Calculated properties

HSE06 predicts that Na4AgCl5 (I4/m) has a theoretical least direct gap of 4.99 eV. r2SCAN+rVV10 predicts that Ruddlesden-Popper Ba2ZrO4 (I4/mmm) has a theoretical least direct gap of 3.75 eV. HSE06 predicts that monoclinic Nd(S₂O₇)(HSO₄) (P2₁/c) (remark: 4f levels left out) has a theoretical least direct gap of 7.52 eV. HSE06 gives rhombohedral Li₂TlIO₆ (R3) a theoretical least direct gap of 2.65 eV, a theoretical band gap with spin-orbit coupling of 2.41 eV and a theoretical least direct gap with spin-orbit coupling of 2.65 eV. HSE06 gives trigonal Ra₂MnF₆ (P3̄m1) a theoretical least direct gap of 5.40 eV and a theoretical band gap with spin-orbit coupling of 5.41 eV. HSE06 gives monoclinic Cs₂Na₂B₁₀O₁₇ (C2/c) a theoretical least direct gap of 6.50 eV and a theoretical band gap with spin-orbit coupling of 6.46 eV. HSE06 gives cubic Cs₂PdF₆ (Fm3̄m) a theoretical least direct gap of 4.68 eV and a theoretical band gap with spin-orbit coupling of 4.50 eV. HSE06 predicts that hexagonal Sr₃BN₃ (P6₃/m) has a theoretical least direct gap of 1.60 eV, a theoretical band gap with spin-orbit coupling of 1.59 eV, a density of 4.35 g/cm³ and an energy above competing phases of 118 meV/atom. HSE06 gives tetragonal Ca₃Cr₂O₇ (I4/mmm) a theoretical least direct gap of 2.36 eV. HSE06 predicts that monoclinic SrBiO₃ (C2/m) has a theoretical least direct gap of 1.92 eV, a theoretical band gap with spin-orbit coupling of 0.97 eV and a theoretical least direct gap with spin-orbit coupling of 1.85 eV. r2SCAN+rVV10 gives trigonal RbNaPb₂As₂ (P3m1) a theoretical least direct gap of 0.69 eV and a theoretical band gap with spin-orbit coupling of 0.27 eV. HSE06 gives orthorhombic rubidium iron tetrafluoride (Pmmn) a theoretical least direct gap of 4.87 eV. HSE06 predicts that monoclinic NiTeO₄ (P2/m) has a theoretical least direct gap of 2.60 eV and a theoretical band gap with spin-orbit coupling of 2.60 eV. r²SCAN gives orthorhombic CsLuF₄ (Cmcm) a theoretical least direct gap of 6.29 eV. HSE06 gives Rb2PtUO6 (Fm-3m) a theoretical least direct gap of 2.79 eV, a theoretical band gap with spin-orbit coupling of 2.54 eV and a theoretical least direct gap with spin-orbit coupling of 2.54 eV. HSE06 predicts that orthorhombic RbPb₂PuCl₈ (Pmmm) has a theoretical least direct gap of 3.49 eV.